## hexagonal Sr$_4$Be$_6$AlSi (space group P$\bar{6}$m2, hexagonal)
r2SCAN+rVV10 results
bulk modulus B$_0$: 46 GPa

## orthorhombic Sc$_4$AuGa$_3$ (space group Pmm2, orthorhombic), neutral native scandium interstitial, 32-atom simulation cell
N12 results
DOS within ~0.4 eV of E$_F$: 0.877 states/eV per atom

## BaSr3Te4 (space group Pm-3m)
r2SCAN+rVV10 results
remark: without LO-TO splitting
highest optical phonon frequency at Γ: 132 1/cm

## trigonal Y$_2$SeS$_2$ (space group P$\bar{3}$m1, trigonal), carriers: holes
a thermal average over PBEsol's bands (fitted to HSE06's) results
HSE06 hole conductivity mass m*$_{cond}$: 0.440 m0

## monoclinic Rb$_2$Ag$_2$NpSe$_4$ (space group C2/m, monoclinic)
r2SCAN+rVV10 results
size of the spin moment per neptunium atom with spin-orbit interaction included: 2.93 Bohr magnetons

## orthorhombic lithium gallium selenide
the study of doping limits (r2SCAN, against HSE06's band edges) results
n-type Fermi-level pinning position below the conduction band edge: 0.53 eV
p-type doping limit above the VBM: 0.39 eV

## orthorhombic LaAuTe$_2$ (space group Pbcm, orthorhombic)
r2SCAN+rVV10 results
elastic stiffness constant C$_{11}$: 72.1 GPa
elastic stiffness constant C$_{12}$: 30.4 GPa
elastic stiffness constant C$_{13}$: 34.9 GPa
elastic stiffness constant C$_{22}$: 85.0 GPa
elastic stiffness constant C$_{23}$: 43.6 GPa
elastic stiffness constant C$_{33}$: 72.5 GPa

## alpha-yttrium fluorosulfide
AM05 results
calculated minimum direct band gap: 1.202 eV

## orthorhombic CuMg$_3$Sn$_2$S$_8$ (space group Imm2, orthorhombic)
DFT-r2SCAN results
average on-site force constant of Cu: 61 N/m
average on-site force constant of Mg: 94 N/m
average on-site force constant of Sn: 154 N/m
average on-site force constant of S: 117 N/m

## beta-LiAsSe$_2$(310) surface
r2SCAN+rVV10 results
surface formation energy: 0.3 J m⁻²

## monoclinic Ca$_2$TaNbN$_4$ (space group P2/m, monoclinic)
DFT-r2SCAN results
density of states at the Fermi energy including spin-orbit interaction: 0.35 per eV per atom
spin-orbit-corrected cohesive energy E$_{coh}$: 6.05 eV per atom

## NbMo3 (space group P4/mmm)
DFT (LDA) results
lowest zone-centre optic mode frequency (negative when imaginary): 170.8 1/cm

## orthorhombic HgCd$_3$As$_2$Br$_2$ (space group Pmma, orthorhombic)
DFT-r2SCAN results
V/N: 31 Å³/atom

## Pnma Cr$_3$C$_2$(001)/F$\bar{4}$3m CuI(110) contact
r2SCAN+rVV10 with HSE06 band edges results
remark: this method failed a lab check: a barrier's change between two metals on one substrate
electron Schottky barrier: 0.974 eV
hole Schottky barrier: 1.58 eV

## monoclinic HgSb$_2$Se$_2$Cl$_2$ (space group C2/m, monoclinic), +0.8% (001) biaxial strain
DFT-PBEsol results
lowest zone-centre optic mode frequency (negative when imaginary): 20.03 1/cm

## orthorhombic Mg$_2$AsN$_3$ (space group Cmc2$_1$, orthorhombic), silicon at the arsenic position, reservoirs: phases into which the host would decompose
r2SCAN with HSE06 band edges results
remark: further charges may be stable
formation energy in the +1 charge state with the Fermi level at the valence band maximum: 1.93 eV
formation energy in the 0 charge state with the Fermi level at the valence band maximum: 1.33 eV
formation energy in the -1 charge state with the Fermi level at the valence band maximum: 2.53 eV

## orthorhombic thiophosphoryl fluoride (space group Pmn2$_1$, orthorhombic)
PBEsol+D3 results
V/N: 16 Å³/atom

## Pnma YScO3(001) on P-3m1 Ho2O2Se(01-11)
r2SCAN+rVV10 results
W$_{sep}$: 1.01 J m⁻²
shortest interatomic distance across the interface: 2.25 Å
interface dipole potential: -0.58 eV

## hexagonal Ni$_6$SnGe (space group P$\bar{6}$m2, hexagonal)
DFT-r2SCAN results
V/N: 12 Å³/atom

## rhombohedral Sb$_2$SeBr (space group R$\bar{3}$m, rhombohedral)
r2SCAN+rVV10 results
density of states at the Fermi energy including spin-orbit interaction: 0.013 per eV per atom

## BeZn3SeTe3 (space group Pmm2)
B1WC results
calculated electronic band gap: 2.2 eV

## Pt12AlSi3 (space group P4/mmm)
HSE12 results
DOS within ~0.4 eV of E$_F$: 0.266 states/eV per atom

## orthorhombic ScNiSi$_3$(100) surface (space group Cmmm, orthorhombic), 3.8 Å slab
BEEF-vdW results
DOS within ~0.2 eV of E$_F$: 0.606 states/eV per atom

## monoclinic AgAuP$_3$ (space group C2/m, monoclinic)
DFT-r2SCAN results
mean Bader basin volume V$_{Bader}$ of Ag: 20.2 Å^3
mean Bader basin volume V$_{Bader}$ of Au: 23.7 Å^3
mean Bader basin volume V$_{Bader}$ of P: 17.9 Å^3

## hexagonal Ba$_2$CuAgSb$_2$ (space group P$\bar{6}$m2, hexagonal)
r2SCAN+rVV10 results
bulk modulus B$_0$: 48 GPa

## orthorhombic GaSnO(BO$_3$) (space group Pnma, orthorhombic)
DFT-r2SCAN results
vibrational free energy at 50 K: 87 meV per atom
vibrational free energy at 100 K: 85 meV per atom
vibrational free energy at 200 K: 77 meV per atom
vibrational free energy at 298 K: 62 meV per atom
vibrational free energy at 600 K: -15 meV per atom
vibrational free energy at 1000 K: -170 meV per atom

## monoclinic Hf$_2$CO$_4$ (space group C2/m, monoclinic), NSP calculation
r2SCAN+rVV10 results
crystal density: 8.77 g/cm3
cohesive energy of the solid: 7.75 eV per atom
density of states at the Fermi energy: 0.017 per eV per atom

## monoclinic Mg$_6$Se$_5$S (space group C2/m, monoclinic), p-type transport
r2SCAN+SOC results
S (300 K, doping 1e+18 cm⁻³): 560 uV/K
S (300 K, doping 1e+19 cm⁻³): 365 uV/K
S (300 K, doping 1e+20 cm⁻³): 189 uV/K
S (300 K, doping 1e+21 cm⁻³): 70 uV/K

## cubic Ru$_3$Si (space group Fm$\bar{3}$m, cubic)
r2SCAN+SOC results
DOS within ~0.2 eV of E$_F$: 0.921 states/eV per atom
max. atomic spin moment m$_s$: 1.709 Bohr magnetons
largest magnitude of the atomic orbital moment μ$_L$: 0.063 Bohr magnetons

## GaAl2P2Sb (space group Cm), (010) surface, 10.0 Å film
DFT-r2SCAN results
surface formation energy: 0.8 J m⁻²

## monoclinic VSbF$_5$ (space group C2/c, monoclinic)
r2SCAN+U shifted to the HSE06 gap results
refractive index in the long-wavelength limit: 1.64
high-frequency dielectric constant: 2.67
refractive index at 589 nm: 1.71
Δn(λ → ∞): 0.072
birefringence at 589 nm: 0.152
threshold energy for direct absorption of 1 per micrometer: 2.24 eV

## orthorhombic Ag$_2$GeTe$_3$ (space group Cmc2$_1$, orthorhombic), p-type transport
r2SCAN+SOC results
remark: The undoped crystal's own electrons and holes change the coefficient by 10 μV/K or more up to 10¹⁸ per cm³ at 300 K, up to 10¹⁹ at 600 K and up to 10²⁰ at 900 K, and the second set's often at heavier doping and lower temperature too. Those values, of which some even have their sign reversed, hang on the gap, and on giving electrons and holes the same relaxation time. r2SCAN usually makes a gap too narrow. HSE06 gives these bands a gap of 0.44 eV
largest ratio of power factor to scattering time at 300 K with a thermopower of at least 100 μV/K in magnitude: 3.9 ×10¹⁰ W/(m K² s)